Computed values

compound & space group & case & functional & remark & result \\
\hline
tetragonal SrAc$_2$Bi$_9$ & No. 123 & - & r2SCAN+rVV10 & - & volume per atom 32 Å3/atom \\
Hf2Ga on β-Ga2O3(100) & - & - & r²SCAN & - & interface energy per unit area -2.22 J m-2 \\
hexagonal SrAg$_3$Al$_2$ & No. 191 & - & HLE17 & - & theoretical band gap 0.0 eV \\
orthorhombic CsSbF$_4$ & No. 55 & Sb on the Cs site, 4g position, fractional coordinates 0.09, 0.12, 0, growth environment where the defect forms most readily & r2SCAN with HSE06 band edges & From another starting structure this defect rearranged the whole cell, so a lower form exists, its energies are upper limits, and its levels may be wrong & defect formation energy ΔH$_D$,q (q = -3, E$_F$ = E$_V$) 14.11 eV; defect formation energy ΔH$_D$,q (q = -4, E$_F$ = E$_V$) 17.95 eV \\
CdSiP$_2$ chalcopyrite & - & - & r²SCAN & - & average linear TEC at T = 1000 K 6.4 ×10⁻⁶ K⁻¹; average linear TEC at T = 1300 K 6.4 ×10⁻⁶ K⁻¹ \\
cubic MgO & No. 225 & complex formed by H in an interstitial position and a N substitutional on O & PBE0 & N_O–H_i(+4) may not be converged & (+4/+1) transition level above the valence band 0.43 eV \\
triclinic TaSbF$_{10}$ & No. 2 & - & r2SCAN+rVV10 & - & energy above hull (E$_{hull}$) 2 meV atom⁻¹; cohesive energy 4.63 eV/atom; crystal density 4.79 g/cm3; ΔH$_f$ (incl. SOC) -2.958 eV/atom \\
triclinic Rb$_3$GaF$_6$ & No. 2 & - & r2SCAN shifted to the HSE06 gap & - & absorption threshold for vertical transitions at α = 1 μm⁻¹ 8.62 eV; theoretical absorption edge offset above E$_g$ 0.45 eV; absorption threshold for vertical transitions at α = 10 μm⁻¹ 9.16 eV; optical absorption coefficient for vertical transitions at a wavelength of 589 nm 0.00 per μm; ideal solar cell efficiency for a 0.5 μm thick absorber with direct absorption only 0.0 % \\
TiNb & Imma & - & SOGGA & - & density of states within about 0.2 eV of the Fermi energy 1.581 states/eV per atom; ⟨v$_F$⟩ 3.070 10⁵ m/s \\
rhombohedral Sc$_8$HfP$_6$ & No. 148 & at 1.5 gigapascals & HSE & - & density of states within about 0.4 eV of the Fermi energy 0.345 states/eV per atom \\
BaSrAuSi3 & Cmme & - & r²SCAN & - & magnetization M 0.0 Bohr magnetons per atom \\
orthorhombic Sr$_2$Pt$_3$Al$_5$ & No. 72 & - & r²SCAN & - & abs. cross section per particle volume (small sphere in water, 400–700 nm) 25 μm²/μm³; abs. cross section per particle volume (small sphere in water, 700–1350 nm) 5.4 μm²/μm³ \\